{"formula": "CrIr", "sg": "P4/mmm, tetragonal", "xc": "GAM", "remark": "doubtful: a missing or small moment may come from starting with too little spin, or none", "elastic tensor component C13 [GPa]": 195.5, "elastic tensor component C33 [GPa]": 461.7, "elastic tensor component C44 [GPa]": 264.7}
{"formula": "KAgTe", "sg": "P6₃/mmc, hexagonal", "xc": "DFT (PBEsol)", "elastic tensor component C13 [GPa]": 10.99, "elastic tensor component C33 [GPa]": 23.40, "elastic tensor component C44 [GPa]": 11.55, "Hill-averaged Poisson ratio": 0.255, "polycrystalline longitudinal elastic wave velocity vl [km/s]": 3.137, "transverse acoustic velocity vT in polycrystalline form [km/s]": 1.799}
{"formula": "YGaN₂", "sg": "P4̄m2, tetragonal", "xc": "DFT-LDA", "elastic tensor component C13 [GPa]": 129.0, "elastic tensor component C33 [GPa]": 183.8, "elastic tensor component C44 [GPa]": 23.46, "Hill-averaged Poisson ratio": 0.399, "polycrystalline longitudinal elastic wave velocity vl [km/s]": 5.874, "transverse acoustic velocity vT in polycrystalline form [km/s]": 2.407}
{"formula": "TiAl3-type Pd3In", "sg": "I4/mmm", "xc": "HSE06 hybrid DFT", "elastic tensor component C13 [GPa]": 144.2, "elastic tensor component C33 [GPa]": 178.7, "elastic tensor component C44 [GPa]": 80.87, "Hill-averaged Poisson ratio": 0.362, "polycrystalline longitudinal elastic wave velocity vl [km/s]": 4.375, "transverse acoustic velocity vT in polycrystalline form [km/s]": 2.033}
{"formula": "YTlSeTe", "sg": "P6̄m2, hexagonal", "xc": "BEEF-vdW", "elastic tensor component C13 [GPa]": 19.92, "elastic tensor component C33 [GPa]": 57.61, "elastic tensor component C44 [GPa]": 17.84, "Hill-averaged Poisson ratio": 0.261, "polycrystalline longitudinal elastic wave velocity vl [km/s]": 3.017, "transverse acoustic velocity vT in polycrystalline form [km/s]": 1.717}
{"formula": "Sr4BiTe2Br", "sg": "I4/mmm", "xc": "DFT (PBEsol)", "elastic tensor component C13 [GPa]": 9.74, "elastic tensor component C33 [GPa]": 63.97, "elastic tensor component C44 [GPa]": 12.90, "Hill-averaged Poisson ratio": 0.246, "polycrystalline longitudinal elastic wave velocity vl [km/s]": 3.318, "transverse acoustic velocity vT in polycrystalline form [km/s]": 1.926}
{"formula": "Co2PtNiN", "sg": "P4/mmm", "case": "at 10 GPa", "xc": "DFT (PBEsol)", "elastic tensor component C13 [GPa]": 206.3, "elastic tensor component C33 [GPa]": 488.9, "elastic tensor component C44 [GPa]": 95.72, "largest local magnetic moment (spin contribution) [Bohr magnetons]": 1.374, "Hill-averaged Poisson ratio": 0.326, "polycrystalline longitudinal elastic wave velocity vl [km/s]": 6.081}
{"formula": "Ca₃AsBrCl₂", "sg": "P4/mmm, tetragonal", "xc": "rVV10", "elastic tensor component C13 [GPa]": 13.22, "elastic tensor component C33 [GPa]": 97.68, "elastic tensor component C44 [GPa]": 19.26, "Hill-averaged Poisson ratio": 0.233, "polycrystalline longitudinal elastic wave velocity vl [km/s]": 5.023, "transverse acoustic velocity vT in polycrystalline form [km/s]": 2.964}
{"formula": "PbB₂HfO₆", "sg": "R3̄, rhombohedral", "xc": "DFT (PBEsol)", "elastic tensor component C13 [GPa]": 83.54, "elastic tensor component C33 [GPa]": 109.6, "elastic tensor component C44 [GPa]": 36.12, "Hill-averaged Poisson ratio": 0.317, "polycrystalline longitudinal elastic wave velocity vl [km/s]": 5.112, "transverse acoustic velocity vT in polycrystalline form [km/s]": 2.648}
{"formula": "BeMgSi₂As₄", "sg": "I4̄2m, tetragonal", "xc": "BEEF-vdW", "elastic tensor component C13 [GPa]": 46.56, "elastic tensor component C33 [GPa]": 104.8, "elastic tensor component C44 [GPa]": 49.00, "Hill-averaged Poisson ratio": 0.246, "polycrystalline longitudinal elastic wave velocity vl [km/s]": 5.660, "transverse acoustic velocity vT in polycrystalline form [km/s]": 3.283}